Calculated properties

Formula & Symmetry & Method & Refractive index n (r2SCAN) & Optical birefringence from the r2SCAN functional \\
\hline
LiBeSb & P6$_{3}$mc & r²SCAN, on the structure from r²SCAN, of the electrons alone, at long wavelengths & 3.425 & 0.123 \\